glassy Si–Al–O–N (20.7 at.% Si, 16.3 at.% Al, 57.3 at.% O and 5.7 at.% N) | r2SCAN+rVV10 (remark: a learned potential made the glass) | Cahill-Pohl lower limit to the thermal conductivity at 300 K: 1.2 W/m·K | κ$_{min}$ (Cahill-Pohl, high-T limit): 1.5 W/m·K | longitudinal speed of sound: 6.82 km/s | transverse speed of sound: 3.93 km/s
glassy GeAsSe (atomic ratio Ge:As:Se = 14:8:78) | r2SCAN+rVV10 (remark: a learned potential made the glass; its conductivities tend to be high) | Cahill-Pohl lower limit to the thermal conductivity at 300 K: 0.24 W/m·K | κ$_{min}$ (Cahill-Pohl, high-T limit): 0.24 W/m·K | longitudinal speed of sound: 2.04 km/s | transverse speed of sound: 1.09 km/s
glassy Si–Al–O–N (33.7 at.% Si, 7.4 at.% Al, 19.4 at.% O and 39.4 at.% N) | r2SCAN+rVV10 (remark: a learned potential made the glass) | Cahill-Pohl lower limit to the thermal conductivity at 300 K: 1.5 W/m·K | κ$_{min}$ (Cahill-Pohl, high-T limit): 2.2 W/m·K | longitudinal speed of sound: 9.26 km/s | transverse speed of sound: 5.34 km/s
glassy Hf$_{26.9}$Ta$_{5.5}$O$_{67.6}$ | r2SCAN+rVV10 (remark: a learned potential made the glass) | Cahill-Pohl lower limit to the thermal conductivity at 300 K: 0.89 W/m·K | κ$_{min}$ (Cahill-Pohl, high-T limit): 0.97 W/m·K | longitudinal speed of sound: 4.60 km/s | transverse speed of sound: 2.40 km/s
glassy AsTeSe (atomic ratio As:Te:Se = 13:31:56) | r2SCAN+rVV10 (remark: a learned potential made the glass; its conductivities tend to be high) | Cahill-Pohl lower limit to the thermal conductivity at 300 K: 0.23 W/m·K | κ$_{min}$ (Cahill-Pohl, high-T limit): 0.23 W/m·K | longitudinal speed of sound: 2.05 km/s | transverse speed of sound: 1.09 km/s
amorphous Sn78Ge22 oxide | r2SCAN+rVV10 (remark: a learned potential made the glass) | Cahill-Pohl lower limit to the thermal conductivity at 300 K: 0.93 W/m·K | κ$_{min}$ (Cahill-Pohl, high-T limit): 1.0 W/m·K | longitudinal speed of sound: 4.91 km/s | transverse speed of sound: 2.57 km/s
amorphous C81Si19 at 2.140 g/cm³ | r2SCAN+rVV10 (remark: a learned potential made the glass) | Cahill-Pohl lower limit to the thermal conductivity at 300 K: 1.6 W/m·K | κ$_{min}$ (Cahill-Pohl, high-T limit): 2.4 W/m·K | longitudinal speed of sound: 10.2 km/s | transverse speed of sound: 6.03 km/s
amorphous Zr42Hf32Si26 oxide | r2SCAN+rVV10 (remark: a learned potential made the glass) | Cahill-Pohl lower limit to the thermal conductivity at 300 K: 0.97 W/m·K | κ$_{min}$ (Cahill-Pohl, high-T limit): 1.1 W/m·K | longitudinal speed of sound: 5.13 km/s | transverse speed of sound: 2.75 km/s